Computed values

Calculations on orthorhombic InScBa2S5 [Cmc2_1, #36] (at 600 K) with r2SCAN+rVV10 yield a median mean free path of heat carriers of 15 nm, a median speed of heat-carrying phonons of 2.2 km s⁻¹ and a median relaxation time τ of the heat carriers of 5.7 ps. Calculations on triclinic Ge4Se3S [P-1, #2] (at 600 K) with r2SCAN+rVV10 yield a median mean free path of heat carriers of 17 nm, a median speed of heat-carrying phonons of 1.8 km s⁻¹ and a median relaxation time τ of the heat carriers of 8.2 ps. With r2SCAN+rVV10, we obtain for GaS2 [P-1] (at 300 K) a median mean free path of heat carriers of 30 nm, a median speed of heat-carrying phonons of 2.5 km s⁻¹ and a median relaxation time τ of the heat carriers of 12 ps. Calculations on orthorhombic ZnGdCsSe3 [Cmcm, #63] (at 300 K) with r2SCAN+rVV10 yield a median mean free path of heat carriers of 15 nm, a median speed of heat-carrying phonons of 1.5 km s⁻¹ and a median relaxation time τ of the heat carriers of 11 ps. Calculations on SrPdPt2O6 [Cmmm] (at 300 K) with DFT (r2SCAN) yield a median mean free path of heat carriers of 170 nm, a median speed of heat-carrying phonons of 2.8 km s⁻¹ and a median relaxation time τ of the heat carriers of 49 ps. With DFT (r2SCAN), we obtain for monoclinic NdP5 [P2_1/m, #11] (at 300 K) a median mean free path of heat carriers of 65 nm, a median speed of heat-carrying phonons of 2.9 km s⁻¹ and a median relaxation time τ of the heat carriers of 20 ps. Calculations on 1T-HfTe2 [P-3m1] (at 300 K) with r2SCAN+rVV10 yield a median mean free path of heat carriers of 51 nm, a median speed of heat-carrying phonons of 1.6 km s⁻¹ and a median relaxation time τ of the heat carriers of 25 ps. Calculations on orthorhombic ScMgYSe4 [Imma, #74] (at 600 K) with r2SCAN+rVV10 yield a median mean free path of heat carriers of 44 nm, a median speed of heat-carrying phonons of 2.2 km s⁻¹ and a median relaxation time τ of the heat carriers of 17 ps. With r2SCAN+rVV10, we obtain for monoclinic Th2NaRb3S6 [C2/m, #12] (at 300 K) a median mean free path of heat carriers of 23 nm, a median speed of heat-carrying phonons of 1.8 km s⁻¹ and a median relaxation time τ of the heat carriers of 11 ps. With DFT (r2SCAN), we obtain for tetragonal In2MgGeN4 [I-42m, #121] (at 300 K) a median mean free path of heat carriers of 290 nm, a median speed of heat-carrying phonons of 3.5 km s⁻¹ and a median relaxation time τ of the heat carriers of 73 ps. With DFT (r2SCAN), we obtain for hexagonal GOS (at 300 K) a median mean free path of heat carriers of 67 nm, a median speed of heat-carrying phonons of 2.7 km s⁻¹ and a median relaxation time τ of the heat carriers of 25 ps. With r2SCAN+rVV10, we obtain for orthorhombic niobium oxytrifluoride [Cmcm, #63] (at 300 K) a median mean free path of heat carriers of 6.4 nm, a median speed of heat-carrying phonons of 4.3 km s⁻¹ and a median relaxation time τ of the heat carriers of 1.4 ps. With DFT (r2SCAN), we obtain for zircon lutetium orthovanadate (at 600 K) a median mean free path of heat carriers of 12 nm, a median speed of heat-carrying phonons of 2.8 km s⁻¹ and a median relaxation time τ of the heat carriers of 3.5 ps. With DFT (r2SCAN), we obtain for double perovskite NdSr2SbO6 (at 600 K) a median mean free path of heat carriers of 9.7 nm, a median speed of heat-carrying phonons of 2.9 km s⁻¹ and a median relaxation time τ of the heat carriers of 3.2 ps. With DFT (r2SCAN), we obtain for tetragonal ZnBeGe2As4 [I-4, #82] (at 300 K) a median mean free path of heat carriers of 300 nm, a median speed of heat-carrying phonons of 2.6 km s⁻¹ and a median relaxation time τ of the heat carriers of 100 ps. Calculations on Sr2LuNbO6 [P21/c] (at 300 K) with DFT (r2SCAN) yield a median mean free path of heat carriers of 19 nm, a median speed of heat-carrying phonons of 2.8 km s⁻¹ and a median relaxation time τ of the heat carriers of 7.1 ps. With DFT (r2SCAN), we obtain for tetragonal RhGaCuO4 [P4_122, #91] (at 300 K) a median mean free path of heat carriers of 67 nm, a median speed of heat-carrying phonons of 3.1 km s⁻¹ and a median relaxation time τ of the heat carriers of 17 ps. Calculations on trigonal CaAs2O6 [P-31m, #162] (at 300 K) with DFT (r2SCAN) yield a median mean free path of heat carriers of 35 nm, a median speed of heat-carrying phonons of 3.8 km s⁻¹ and a median relaxation time τ of the heat carriers of 10 ps. With DFT (r2SCAN), we obtain for HoOF [R-3m] (at 300 K) a median mean free path of heat carriers of 22 nm, a median speed of heat-carrying phonons of 2.8 km s⁻¹ and a median relaxation time τ of the heat carriers of 7.9 ps.